Calculated properties

We ran PBEsol on Al$_2$Pt$_2$CoCrTi$_2$ in P-4m2, tetragonal and found that its volume of the unit cell (Z = 1) is 108.8 Å³.
We ran GFN1-xTB (tight binding) on hexagonal diamond Sn in P63/mmc and found that its volume of the unit cell (4 atoms) is 138.1 Å³.
We ran r2SCAN on Pb$_4$AuRb$_3$ in Pmmn, orthorhombic and found that its volume of the unit cell is 664.5 Å³ and its number of formula units Z is 2.
When CoPt2 in I4/mmm is calculated with r2SCAN, the volume of the unit cell is 84.28 Å³ and the number of atoms in the cell is 6.
When CuLuSi in P6$_3$mc, hexagonal is calculated with r2SCAN, the volume of the unit cell is 102.6 Å³ and the number of atoms in the cell is 6.
We ran r2SCAN on TiB in Pnma and found that its volume of the unit cell is 84.72 Å³ and its number of formula units Z is 4.
We ran r2SCAN on NbRu6Si5 in Cmmm and found that its volume of the unit cell is 312.0 Å³ and its number of formula units Z is 2.
We ran AM05 on α-quartz GeO$_2$ in P3$_2$21, trigonal and found that its volume of the unit cell (9 atoms) is 122.9 Å³ and its volume per atom is 13.65 Å³.
When CoPt$_2$Mo in Cmcm, orthorhombic is calculated with PBEsol, the volume of the unit cell (Z = 4) is 220.6 Å³ and the volume per atom is 13.78 Å³.
We ran LAK on ordered Ge$_{0.25}$Si$_{0.75}$C in P3m1, trigonal and found that its volume of the unit cell is 87.16 Å³, its number of atoms in the cell is 8 and its volume per atom is 10.90 Å³.
We ran PBEsol on InAlSb2 in P3m1 and found that its volume of the unit cell is 127.4 Å³, its number of formula units Z is 1 and its volume per atom is 31.84 Å³.
We ran r2SCAN on Nb$_7$Te$_6$ in P-1, triclinic and found that its volume of the unit cell (Z = 4) is 1239 Å³.
We ran HSEsol on SnAuCsSe$_3$ in C2/m, monoclinic and found that its volume of the unit cell is 806.4 Å³, its number of formula units Z is 4 and its volume per atom is 33.60 Å³.
We ran r2SCAN on Cu2Mn3O8 in C2/m and found that its volume of the unit cell is 260.0 Å³ and its number of formula units Z is 2.
We ran HSEsol on trigonal Se and found that its volume of the unit cell is 80.25 Å³ and its number of atoms in the cell is 3.
We ran PBEsol on HgNa$_2$GeSe$_4$ in I-42m, tetragonal and found that its volume of the unit cell is 380.1 Å³, its number of formula units Z is 2 and its volume per atom is 23.76 Å³.
When L12 Ni$_3$Pt is calculated with WC, the volume of the unit cell (4 atoms) is 46.75 Å³.
We ran r2SCAN on IrPS in P213 and found that its volume of the unit cell is 182.0 Å³ and its number of formula units Z is 4.
We ran r2SCAN on Al$_{12}$PtMg$_{16}$ in Cm, monoclinic and found that its volume of the unit cell is 1119 Å³ and its number of atoms in the cell is 58.
We ran rev-vdW-DF2 on Sn2Zr2Se7Te in Pm and found that its volume of the unit cell is 322.2 Å³, its number of atoms in the cell is 12 and its volume per atom is 26.85 Å³.
We ran PBEsol on In$_7$P$_2$As$_2$Sb$_3$ in R3m, rhombohedral and found that its volume of the unit cell (hexagonal axes, 42 atoms) is 1261 Å³.
When rocksalt InN is calculated with optB88-vdW, the volume of the unit cell is 104.0 Å³ and the number of formula units Z is 4.
We ran r2SCAN on Bi$_4$PbCd$_3$Cs$_2$ in P-4m2, tetragonal and found that its volume of the unit cell (Z = 1) is 366.7 Å³ and its volume per atom is 36.67 Å³.
When AuMg$_7$ in Fm-3m, cubic is calculated with r2SCAN, the volume of the unit cell (Z = 4) is 662.1 Å³.